DFT results

Q: What does DFT (r2SCAN) give for ThSn₂O₆ (space group C2/m, No. 12)?
A: The electron effective mass mn* (density of states) is 0.42 m0, the CB effective density of states at 300 K is 6.8e+18 cm^-3, the spacing of the two lowest CBs is 1.86 eV, the hole eff. mass is 5.0 m0, the effective hole mass for density of states calculations is 8.6 m0 and the effective valence band density of states (300 K) is 6.4e+20 cm^-3.